crystal & symmetry & system & method & remark & result \\
\hline
TiNbSi$_{4}$ & C2/m & (110) slab, 10.2 Å film & r²SCAN+D3(BJ) & - & density of states within about 0.2 eV of the Fermi energy 0.418 states/eV per atom \\
ZrRh$_{2}$Li & P4/mmm & +2.4% shear strain between [110] and [001] & TPSS & - & density of states within about 0.2 eV of the Fermi energy 0.457 states/eV per atom; Fermi velocity averaged over the Fermi surface 5.038 10⁵ m/s; strain energy 1.958 meV atom⁻¹; shearing stress (τ) 1.748 GPa \\
hcp Sn & P6$_{3}$/mmc & (0001) slab, 5.3 Å film & PBEsol & - & density of states within about 0.2 eV of the Fermi energy 0.397 states/eV per atom \\
TaCoGe & P6$_{3}$mc & - & HSE06 & doubtful: the average over energy may be far from the value at the Fermi level itself, and can even change the other way & density of states within about 0.2 eV of the Fermi energy 0.225 states/eV per atom \\
LaAgPdAu & Pmmm & - & PBEsol & - & density of states within about 0.2 eV of the Fermi energy 0.463 states/eV per atom; Fermi velocity averaged over the Fermi surface 5.961 10⁵ m/s; VRH shear modulus G 13.69 GPa; Hill Young's modulus E$_{H}$ 39.24 GPa; free-carrier plasma energy averaged over all directions 5.134 eV; ρ$_{0λ}$ averaged over transport directions 13.48 10⁻¹⁶ Ω m² \\
TiVFeCo & F-43m & +0.8% biaxial strain in the (001) plane & PBEsol & - & density of states within about 0.2 eV of the Fermi energy 0.965 states/eV per atom; Fermi velocity averaged over the Fermi surface 2.322 10⁵ m/s; spin polarization near E$_{F}$ 58.21 %; maximum site-projected spin moment 1.039 μB; strain energy 1.071 meV atom⁻¹; mean biaxial stress (tension positive) 2.196 GPa \\
LaRhNiGa$_{2}$ & P4/nmm & (100) slab, 8.5 Å film & r²SCAN+rVV10 & - & density of states within about 0.2 eV of the Fermi energy 0.678 states/eV per atom \\
Zr$_{3}$N$_{2}$ & R3m & (11-20) slab, 9.6 Å film & r²SCAN+SOC & - & density of states within about 0.2 eV of the Fermi energy 0.653 states/eV per atom \\
MnMoFe$_{2}$As$_{4}$ & Pm & - & r²SCAN & - & density of states within about 0.2 eV of the Fermi energy 0.415 states/eV per atom; spin polarization near E$_{F}$ -2.37 %; maximum site-projected spin moment 3.482 μB \\
TaPd$_{2}$Ni & P4/mmm & -2.4% biaxial strain in the (001) plane & r²SCAN+rVV10 & - & density of states within about 0.2 eV of the Fermi energy 1.218 states/eV per atom; Fermi velocity averaged over the Fermi surface 2.039 10⁵ m/s; spin polarization near E$_{F}$ 45.61 %; maximum site-projected spin moment 0.289 μB; strain energy 18.59 meV atom⁻¹; mean biaxial stress (tension positive) -9.016 GPa \\
MnFeZn$_{4}$ & Immm & +2.25% shear strain between [100] and [001] & HISS & - & density of states within about 0.2 eV of the Fermi energy 0.203 states/eV per atom; spin polarization near E$_{F}$ -24.56 %; maximum site-projected spin moment 4.156 μB \\
NbPd$_{2}$Pt & P4/mmm & - & MS-B86bl & - & density of states within about 0.2 eV of the Fermi energy 1.354 states/eV per atom; Fermi velocity averaged over the Fermi surface 2.447 10⁵ m/s \\
V$_{2}$Ti$_{2}$CN & Pm & - & WC & - & density of states within about 0.2 eV of the Fermi energy 0.600 states/eV per atom \\
CaLaCo$_{4}$As$_{4}$ & P4/mmm & - & vdW-DF-cx & - & density of states within about 0.2 eV of the Fermi energy 0.635 states/eV per atom; spin polarization near E$_{F}$ 7.97 %; maximum site-projected spin moment 0.675 μB \\
Zr3Ti3Ge2As & P-62m & -1% biaxial strain in the (0001) plane & LDA & - & density of states within about 0.2 eV of the Fermi energy 0.392 states/eV per atom \\
AlMo5W3 & Imm2 & - & SOGGA & - & density of states within about 0.2 eV of the Fermi energy 0.497 states/eV per atom \\
Hf$_{2}$Ir$_{2}$Co$_{2}$InGa & P-4m2 & -1% biaxial strain in the (001) plane & OFR2 & - & density of states within about 0.2 eV of the Fermi energy 0.634 states/eV per atom \\
Cs$_{2}$GaInI$_{6}$ & P4/mmm & - & PBEsol & - & density of states within about 0.2 eV of the Fermi energy 0.224 states/eV per atom \\
TaNb$_{3}$CN$_{3}$ & P3m1 & - & PBEsol & - & density of states within about 0.2 eV of the Fermi energy 0.349 states/eV per atom; VRH shear modulus G 55.54 GPa; Hill Young's modulus E$_{H}$ 154.6 GPa; elastic stiffness constant C$_{11}$ 292.5 GPa; elastic stiffness constant C$_{12}$ 172.4 GPa; elastic stiffness constant C$_{13}$ 197.7 GPa \\
VPd$_{7}$ & Fm-3m & - & HISS & - & density of states within about 0.2 eV of the Fermi energy 0.455 states/eV per atom; spin polarization near E$_{F}$ 64.92 %; maximum site-projected spin moment 2.603 μB \\
TiTaGaC & P-3m1 & - & HSE06 & - & density of states within about 0.2 eV of the Fermi energy 0.237 states/eV per atom \\
Heusler MgYZn$_{2}$ & - & - & LDA & - & density of states within about 0.2 eV of the Fermi energy 0.345 states/eV per atom; Fermi velocity averaged over the Fermi surface 7.714 10⁵ m/s \\
Nb$_{2}$ZrTiN$_{4}$ & P3m1 & on the lattice of Hf2ZrTiN4 & SCAN & - & density of states within about 0.2 eV of the Fermi energy 0.286 states/eV per atom \\
Ti4FeNi3 & P4/mmm & - & r²SCAN & - & density of states within about 0.2 eV of the Fermi energy 1.088 states/eV per atom \\